Simulation summary

PBEsol+D3(BJ) gives Ba2PbF6 (001) [Immm] (6.4 Å thin film) a surface EA of 0.64 eV.
r²SCAN gives YAlO3 (110) [Pnma] (O termination above half a plane of O and Y, from the bulk band edges) a surface EA of 0.74 eV.
HSE gives Cs2PdI2Br4 (100) [I4/mmm] (2 Br termination above Cs2PdI2, from the bulk band edges) a surface EA of 5.76 eV.
HSE predicts that the (001) surface of CaBi2F12 [P-1] (ending in F over F and BiF, from the bulk band edges) has a surface EA of 7.29 eV.
HSE gives the (11-20) surface of Ga3VO7 [R3m] (ending in GaO over O, from the bulk band edges) a surface EA of 4.11 eV.
HSE gives La3CoAlS7 (10-10) [P63] (half a plane of Co termination above S, from the bulk band edges) a surface EA of 3.51 eV.
r2SCAN+U predicts that BaMgMnF7 (010) [P21/c] (2 F termination above BaF, from the bulk band edges) has a surface EA of 4.38 eV.
HSE gives the (010) surface of Tl4Ta2S11 [P-1] (ending in S over Tl (out of TlS), S, S, S (out of TlS), Ta and S, from the bulk band edges) a surface EA of 3.20 eV.